orthorhombic B4Be5V2 (No. 69) by PBEsol → unit cell volume (Z = 4) 354.2 Å³, volume per atom 8.050 Å³
tetragonal AlCoGe (No. 129) by PBEsol → unit cell volume (Z = 2) 87.03 Å³
monoclinic MoO5Si (No. 4) by r²SCAN+rVV10 → unit cell volume 894.6 Å³, number of formula units Z 10, volume per atom 12.78 Å³
tetragonal CaPd5Sc4 (No. 123) by PET-MAD-S 1.6 (machine-learned potential) → unit cell volume (10 atoms) 186.8 Å³